Simulation summary

Task: estimate the r²SCAN+rVV10 result for pilsenite (Bi4Te3) (R-3m) (at 300 K).
Answer: median lifetime of phonons carrying heat along the worst-conducting direction 20 ps